{"formula": "monoclinic InPd₂Mg₈", "sg": "C2/m, no. 12", "xc": "r²SCAN", "plasma frequency [eV]": 5.11, "rms Fermi velocity [×10⁵ m/s]": 8.44, "resistivity times mean free path [×10⁻¹⁶ Ω m²]": 17.0, "lowest plasma frequency [eV]": 4.18, "highest plasma frequency [eV]": 5.76, "resistivity times mean free path along best axis [×10⁻¹⁶ Ω m²]": 13.8}
{"formula": "HfPdGa2", "sg": "Cmcm", "xc": "r²SCAN", "plasma frequency [eV]": 4.17, "rms Fermi velocity [×10⁵ m/s]": 4.93, "resistivity times mean free path [×10⁻¹⁶ Ω m²]": 16.9, "lowest plasma frequency [eV]": 3.44, "highest plasma frequency [eV]": 4.68, "resistivity times mean free path along best axis [×10⁻¹⁶ Ω m²]": 13.0}